Computed values

crystal & symmetry & case & method & lowest static phonon frequency in the supercell at room temperature (SCPH, r2SCAN-corrected potential) [cm-1] & static-limit frequency of the lowest-lying mode that doubles the unit cell, from SCPH at room temperature with a machine-learned potential corrected to the r2SCAN level [cm-1] & static frequency of the lowest Γ-point optical phonon at room temperature from SCPH with an r2SCAN-corrected potential [cm-1] & SCPH anharmonicity parameter σ at room temperature with an interatomic potential corrected to the r2SCAN+rVV10 level & vibrational free energy at room temperature from SCPH with an r2SCAN-corrected potential [meV/atom] & vibrational entropy at room temperature from SCPH with an r2SCAN-corrected machine-learning potential [J/(mol K)] \\
\hline
Cs$_2$S$_3$Te & P2$_1$/c & temperature: 300 & self-consistent phonons (a learned potential corrected by r²SCAN+rVV10, on DFT's structure as the potential relaxed it when warm) & 9 & 9 & 15 & 0.34 & -59.0 & 272.4 \\